Computed values

With HSE06 hybrid DFT, we obtain for monoclinic In2ZnSiN4 (space group Pc) a computed band gap of 2.23 eV.